Simulation summary

Crystal	Symmetry	Theory	max. atomic moment [μ_B]	Magnetization [T]	Modulus of the electron spin polarization P(E_F) [%]	Energy by which FM order is favored over the best competing order [meV per magnetic atom]
Cu3Mn	Pm-3m, cubic	r2SCAN	3.94	0.00	0.0	-57.6